First-principles data

* Ba3N2 (R-3c): DFT-r2SCAN density 5.52 g/cm³, energy above competing phases 128 meV/atom, cohesive energy 3.64 eV/atom [expt.: Ba3N2 (phase not stated): density 4.8 g/cm³ (298 K)]
* Ni6IrZn3Ga2 (P1): DFT-r2SCAN shear modulus 74 GPa, Young's modulus 197 GPa
* Hf4Fe7Co (P-62m), (10-10) surface: DFT-r2SCAN surface energy 2.7 J/m2
* monoclinic CaPTe3 (No. 14): r²SCAN+rVV10 hole mass (at 15° from the normal to the ab plane) 0.53 m_e, hole mass (along b) 2.1 m_e, hole mass (at 15° from a) 2.7 m_e